{"formula": "Fm-3m Cu(111) on R-3 ZnTiO3(0001)", "xc": "r²SCAN+rVV10", "remark": "this method failed a lab check: work of separation", "interface separation energy [J m-2]": 1.09}
{"formula": "Cu2ZnSiS4 (110)/SiSe2 (100) stack", "xc": "r²SCAN+rVV10", "interface separation energy [J m-2]": 0.32, "shortest nearest-neighbour distance across the interface [Å]": 2.56, "interface dipole [eV]": 0.34}